When Ni2Ag3F7 (Cm) (start: HSE06) is calculated with G0W0@HSE06, the band gap by G0W0 from HSE06 is 4.64 eV, the least direct gap within one spin by G0W0 from HSE06 is 4.99 eV, the splitting of the conduction edge between the spins by G0W0 from HSE06 is 0.00 eV and the splitting of the valence edge between the spins by G0W0 from HSE06 is 0.04 eV.
When CrFeF6 (R-3) (start: HSE06) is calculated with G0W0@HSE06, the band gap by G0W0 from HSE06 is 6.01 eV, the least direct gap within one spin by G0W0 from HSE06 is 6.01 eV, the splitting of the conduction edge between the spins by G0W0 from HSE06 is 2.41 eV and the splitting of the valence edge between the spins by G0W0 from HSE06 is 1.67 eV.
We ran G0W0@HSE06 on MoCrO4 (I41md) (start: HSE06) and found that its band gap by G0W0 from HSE06 is 1.76 eV, its least direct gap within one spin by G0W0 from HSE06 is 2.07 eV, its splitting of the conduction edge between the spins by G0W0 from HSE06 is 0.32 eV and its splitting of the valence edge between the spins by G0W0 from HSE06 is 1.63 eV.